When neutral helium in an interstitial position in La6AsP2Se3 (C2/m, monoclinic) (36 atoms per supercell) is calculated with DFT (r2SCAN), the largest host-atom relaxation distance is 0.073 Å. We ran B3PW91 on Sr2CoZnO2S2 (P3m1, trigonal) and found that its calculated electronic band gap is 3.1 eV. When V3Al7 (C2/m, monoclinic) is calculated with DFT (r2SCAN), the mean Bader effective charge QB of V is 0.14 e and the mean Bader effective charge QB of Al is -0.06 e. When Y2WC2 (P42/mnm, tetragonal) is calculated with DFT (r2SCAN), the worst-axis ρ0λ is 35.4 ×10⁻¹⁶ Ω m².